Computed values

PBE+U predicts that GdEu2VC7 (Cmcm, no. 63) has a conventional cell volume of 619.1 Å³, a number of atoms in the cell of 44 and a volume per atom of 14.07 Å³. GGA-PBEsol predicts that CsKO8BrCl (R3m, no. 160) has a conventional cell volume (hexagonal axes) of 643.0 Å³, a number of atoms in the cell of 36 and a volume per atom of 17.86 Å³. r²SCAN+rVV10 gives Li3TcO5 (P1, no. 1) a conventional cell volume of 266.2 Å³ and a number of atoms in the cell of 27. r²SCAN+U gives Ba2FeWO6 (P4mm) a conventional cell volume (10 atoms) of 139.4 Å³.